Simulation summary

orthorhombic Hf-Fe-Al compound Hf₅Fe₆Al (Immm); r2SCAN; imaginary part of the dielectric constant due to interband transitions at 0.5 eV 12; imaginary part of the dielectric constant due to interband transitions at 0.75 eV 12; imaginary part of the dielectric constant due to interband transitions at 1 eV 14; imaginary part of the dielectric constant due to interband transitions at 1.25 eV 23; imaginary part of the dielectric constant due to interband transitions at 1.5 eV 24; imaginary part of the dielectric constant due to interband transitions at 2 eV 22
MoTe₁.₅S₀.₅ (P6₃/mmc), disordered solid solution; r2SCAN+rVV10; mixing energy 22.5 meV/atom; regular-solution coefficient of the mixing energy 0.180 eV per shared site; theoretical density 6.97 g/cm^3; relative volume deviation from Vegard's law 2.1 %
KTl5Br6 (C2/m); r2SCAN+rVV10; average volume of potassium atoms by Bader partitioning 21.6 Å³; average volume of thallium atoms by Bader partitioning 33.1 Å³; average volume of bromine atoms by Bader partitioning 40.5 Å³
monoclinic Al₂B₂As₃P (Pm); PET-OMat-S (machine-learned potential); polycrystalline shear modulus in the Voigt-Reuss-Hill approximation 59.22 GPa; Hill-averaged Young's modulus 146.4 GPa; maximum zone-centre phonon frequency ω_max of the modelled cell 622.0 cm⁻¹; enthalpy of mixing ΔH_mix from the Pmn21 end members AlBP₂ and AlBAs₂ 30.41 meV/atom; Poisson's ratio (Voigt–Reuss–Hill average) 0.236; calculated Vickers hardness (empirical relation) 8.943 GPa
monoclinic thallium cerium bismuth selenide (Tl₃Ce₂BiSe₆) (C2/m); r2SCAN+rVV10; largest magnetic moment from the spin density integrated over an atomic sphere 1.02 μ_B
rhombohedral Bi₂TeS (R3m); LDA; lowest ω_opt(Γ) (< 0 if imaginary) -28.33 cm⁻¹
tetragonal platinum copper silicide (Pt₄Cu₃Si) (I4/mmm); r2SCAN; platinum 5d density of states at the Fermi energy per eV per platinum atom 0.29; copper 3d density of states at the Fermi energy per eV per copper atom 0.19; silicon 3p density of states at the Fermi energy per eV per silicon atom 0.26
Rb3CuO2 (P21/c); r2SCAN; mean force-constant self-term for Rb 40 N/m; mean force-constant self-term for Cu 212 N/m; mean force-constant self-term for O 123 N/m
orthorhombic lanthanum vanadium oxide (La₃VO₆) (Cmc2₁); HSE06; calculated band gap 2.63 eV
Cs2LiAsO4 (Cmc21); r2SCAN; rms atomic displacement of cesium per Cartesian direction at 0 K 0.047 Å; rms atomic displacement of lithium per Cartesian direction at 0 K 0.083 Å; rms atomic displacement of arsenic per Cartesian direction at 0 K 0.041 Å; rms atomic displacement of oxygen per Cartesian direction at 0 K 0.069 Å
tetragonal CeYO₂Br₂ (P4mm); r2SCAN+rVV10; convex hull distance ΔE_hull 20 meV/atom; E_coh per atom 6.12 eV atom⁻¹; theoretical density 5.67 g/cm^3
tetragonal dizirconium silicide (I4/mcm); phonons alone in r2SCAN, at 300 K; electron mean free path at room temperature 9.9 nm; ρ_ph(300 K) 20.45 μΩ·cm; vs measured: resistivity 49.4 μΩ cm (tetragonal)
tetragonal Mg₃GeTe₄ (I4̄2m); r2SCAN and r2SCAN+rVV10; largest component of the Pockels tensor 0.62 pm/V; largest product of the cubed refractive index and the Pockels coefficient 10.2 pm/V; maximum n³r/ε with ε along the applied field 1.02 pm/V
orthorhombic indium sulfide (In₄S₃) (Pnnm); HSE06+SOC; intrinsic σ/τ at 600 K 0.00017 ×10¹⁸ per Ω m s; intrinsic σ/τ at 900 K 0.0093 ×10¹⁸ per Ω m s
MgRuO4 (P2/c), (001) surface, 12.6 Å film; PBEsol; work function φ 5.68 eV
monolayer MoSe2 on NbC(100); r2SCAN+rVV10 with HSE06 band edges (remark: this method failed a lab check: a barrier's change between two contacts, against spectra); Schottky barrier to the conduction band 0.307 eV; Schottky barrier to the valence band 1.498 eV
W(110)–N-terminated Ta₂N(1̄21̄1) interface; r2SCAN+rVV10; work of separation 4.46 J/m^2; interfacial work of adhesion (bounded above by 2γ of the metal) 4.46 J/m^2; contact angle θ 81.9 deg; interfacial separation 1.34 Å
HfPt (Pmma); PET-OMat-S (machine-learned potential) (remark: without LO-TO splitting); highest phonon wavenumber at q = 0 (without LO–TO splitting) 142 cm⁻¹
W(110)–B-terminated MgB₂(0001) interface; r2SCAN+rVV10; interfacial separation 1.75 Å
NaCl-type erbium monosulfide; r2SCAN; modulus of rigidity 50.5 GPa; elastic modulus (E) 131 GPa; Poisson coefficient 0.30; theoretical density 8.23 g/cm^3; bulk modulus B 110 GPa; universal anisotropy index A^U 3.5; vs measured: density 8.38 g/cm³, bulk modulus 101.5 GPa (isothermal, static compression)
tetragonal Sc-Rh-Ag compound Sc₄RhAg₃ (P4/mmm); r2SCAN; mean atomic volume 19.0 Å³ per atom
tetragonal Nb-Mo-Pd compound Nb₂MoPd (P4/mmm); r2SCAN; average DOS within approximately ±0.2 eV of the Fermi level 0.889 states/eV per atom; mean carrier speed at the Fermi energy 4.006 10⁵ m/s
orthorhombic BiSbSe3 (Pnma); G0W0@r2SCAN (with r2SCAN's spin-orbit coupling added); lowest direct bandgap relative to the fundamental bandgap (one-shot GW with spin-orbit interaction) 0.06 eV
monoclinic ZnSiAsP (Cc); DD-RSH-CAM with spin-orbit coupling; calculated DD-RSH-CAM minimum direct gap minus fundamental gap 0.00 eV
tetragonal Au-Zn-Pb compound AuZn₂Pb (P4/mmm); r2SCAN; theoretical density 11.20 g/cm^3; average nearest-neighbor distance 2.840 Å; lattice parameter a 3.235 Å; c lattice constant 7.581 Å; average of the 10 shortest interatomic distances from the Pb site 3.257 Å
monoclinic CaMn(SO₄)₂ (C2/m); r2SCAN+SOC; anisotropy energy E_ani 0.021 meV per magnetic atom
tetragonal Sr₂La₄Mg₂RuO₁₂ (I4/mmm); r2SCAN; electric field gradient V_zz at Sr -7.63 ×10²¹ V/m²; Sr-site field-gradient asymmetry parameter 0.00; magnitude of the Sr quadrupole coupling constant 56.3 MHz; highest-frequency Sr NQR line 9.38 MHz; electric field gradient V_zz at Mg 3.23 ×10²¹ V/m²; Mg-site field-gradient asymmetry parameter 0.00
FePt(101) (P4/mmm) on RhF₃(112̄0) (R3̄c); r2SCAN+rVV10; minimum interfacial distance 1.86 Å; interfacial dipole energy -2.41 eV
tetragonal Na₃MoO₄Cl (P4/nmm); r2SCAN (remark: without LO-TO splitting); highest phonon wavenumber at q = 0 (without LO–TO splitting) 913 cm⁻¹
TiCoRhCu (Pmmm); r2SCAN; Bader partial charge averaged over Ti sites 1.46 e; Bader partial charge averaged over Co sites -0.25 e; Bader partial charge averaged over Rh sites -0.93 e; Bader partial charge averaged over Cu sites -0.29 e
triclinic Ca₂P₂O₇·2H₂O; r2SCAN; modulus of rigidity 29.2 GPa; elastic modulus (E) 73.3 GPa; Poisson coefficient 0.26; theoretical density 2.58 g/cm^3; bulk modulus B 48.5 GPa; universal anisotropy index A^U 0.71; vs measured: density 2.51 g/cm³ (triclinic)
cubic nickel gallium chromium selenide (NiGaCr₄Se₈) (F4̄3m); r2SCAN shifted to the HSE06 gap; RI (long-wavelength limit) 3.52; ε_∞ 12.4; n at 589 nm 3.35; direct absorption edge (α = 1 μm⁻¹) 0.85 eV; calculated energy difference ΔE (absorption onset minus band gap) 0.00 eV; direct absorption edge (α = 10 μm⁻¹) 1.33 eV